First-principles data

- WZ aluminum arsenide: DFT-r2SCAN mass density 3.70 g cm⁻³, decomposition energy (negative if stable) 6 meV/atom, cohesive energy E$_{c}$ 3.85 eV/atom; vs experiment: AlAs (F-43m): density 3.7 g/cm³, cohesive energy 178 kcal/mol (four-coordinate structure)
- LiClF$_{2}$ (No. 12): r²SCAN+rVV10 mass density 2.65 g cm⁻³, cohesive energy E$_{c}$ 2.96 eV/atom
- EuMg2N2 (P-3m1): DFT-r2SCAN mass density 5.47 g cm⁻³, decomposition energy (negative if stable) 47 meV/atom, cohesive energy E$_{c}$ 3.95 eV/atom, DOS(E$_{F}$) 0.29 per eV per atom
- sodium bismuth titanate (No. 99): DFT-r2SCAN mass density 5.99 g cm⁻³, decomposition energy (negative if stable) 60 meV/atom, cohesive energy E$_{c}$ 5.57 eV/atom; vs experiment: Na0.5Bi0.5TiO3 (alloy, rhombohedral perovskite, R3c): density 6.01 g/cm³ (ceramic, X-ray density, powder XRD Rietveld)
- LiIr (No. 187): DFT-PBEsol mass density 12.59 g cm⁻³, DOS(E$_{F}$) 0.55 per eV per atom
- Cs$_{2}$RbYF$_{6}$ (No. 15): DFT-r2SCAN mass density 3.81 g cm⁻³, decomposition energy (negative if stable) 18 meV/atom, cohesive energy E$_{c}$ 4.70 eV/atom
- LiV$_{4}$O$_{5}$ (No. 87): r²SCAN+U mass density 5.08 g cm⁻³, decomposition energy (negative if stable) 0 meV/atom, DOS(E$_{F}$) 0.40 per eV per atom
- B19 TiPd (Pmma): DFT-r2SCAN mass density 8.25 g cm⁻³, decomposition energy (negative if stable) 6 meV/atom, cohesive energy E$_{c}$ 4.94 eV/atom, DOS(E$_{F}$) 0.92 per eV per atom